Calculated properties

compound, symmetry, case, method, calculated min. direct gap [eV], measured
S3SnTh, P2_1/m, -, DFT-HSE06, 1.617, -
ordered Sc0.25In0.25Al0.5N, C2/m, +0.8% biaxial strain in the (100) plane, GW (G0W0 from r2SCAN), 3.509, -
wurtzite AlP, P63mc, at 2 GPa, DFT-HSE06, 3.384, "AlP (zincblende, F-43m) at ambient pressure: smallest direct gap = 3.62 eV (300 K, excitonic gap, photoluminescence)"
ordered Cs0.5Rb0.5CaAs0.5Sb0.5, P4mm, -, DFT-PBEsol, 1.612, -